Calculated properties

C (Fd-3m), Al on C's site next to Mg on C's site | HSE06 | association energy (Fermi energy at the valence band edge, > 0 is attractive): 3.83 eV | association energy (Fermi energy at mid-gap, > 0 is attractive): 3.26 eV | association energy (Fermi energy at the conduction band edge, > 0 is attractive): -1.78 eV | association energy (neutral defects, > 0 is attractive): 4.40 eV
Gd3InO6 (R-3) | HSE06, on the structure from r²SCAN+U, of the electrons alone, at long wavelengths | n_max − n_min: 0.026
ThOs2Ge2 (I4/mmm) | r2SCAN | avg. Im ε_inter for λ from 800 to 2500 nm: 18
NiVO4 (C2/m) | r²SCAN+U | mass density: 4.32 g/cm3 | ΔE vs. competing phases: 125 meV/atom | density of states at the Fermi level: 0.17 per eV per atom
C15H21N2P (P-1) | r²SCAN+rVV10 | mean atomic volume: 9.2 Å^3/atom
Mn2Pd6Cu (Fmmm) | r2SCAN | ΔE_f: -0.33 eV/atom
In2AlGa2P4As (Cm) | r2SCAN | theoretical bandgap: 1.51 eV
Pnma molybdenum trioxide (100) on a Fm-3m calcium selenide (100) substrate | r²SCAN+rVV10 | ideal work of separation (W_sep): 0.478 J m-2 | shortest film–substrate distance: 2.42 angstrom | interface dipole (ID): 2.14 eV
Au2Al2C3 (R3m) | r²SCAN+D4 (remark: doubtful: it includes the strain energy of another functional's geometry) | ΔE_f: 0.77 eV/atom
Cu2AlBS4 (I-4), Si on Al's site | r²SCAN with HSE06 band edges | unpaired-spin count for q = +1: 0.00 | unpaired-spin count for q = 0: 1 | unpaired-spin count for q = -1: 0.00
Co2Pd3Ni (P3m1) | PET-OMat-S (machine-learned potential) | shear modulus (VRH average): 57.47 GPa | aggregate Young's modulus Y (VRH): 155.6 GPa | second-order elastic constant C11: 273.0 GPa | second-order elastic constant C12: 146.9 GPa | second-order elastic constant C13: 116.9 GPa | second-order elastic constant C33: 287.4 GPa
CaScZrPt2 (I-4m2) | r2SCAN | reflectance (λ = 450 nm): 34 % | reflectance (λ = 550 nm): 47 % | reflectance (λ = 633 nm): 42 % | reflectance (λ = 650 nm): 42 %